Task: estimate the GGA-PBEsol result for AuPdTi2 (Fm-3m) (at the lattice parameters of Sc2PdAu).
Answer: calculated electronic band gap 0.0 eV

Q: What does HSE06 with spin–orbit coupling give for electron carriers in Ag2HgS2Se2Si (Fmm2)?
A: The Seebeck coefficient at room temperature and a carrier concentration of 1e+18 cm⁻³ is -270 μV K⁻¹, the Seebeck coefficient at room temperature and a carrier concentration of 1e+19 cm⁻³ is -105 μV K⁻¹ and the Seebeck coefficient at room temperature and a carrier concentration of 1e+20 cm⁻³ is -29 μV K⁻¹.

Task: estimate the r²SCAN result for BaCuTe3Y (Cmcm) (remark: no self-trapped carrier was found).
Answer: energy gain upon hole self-trapping 0.00 eV

Task: estimate the r²SCAN+rVV10 result for a film of cubic ZnS (110) on rhombohedral RbNdO2 (10-14).
Answer: work of separation per unit area 0.682 J m⁻², shortest distance across the interface 1.94 Å and interfacial dipole shift 2.83 eV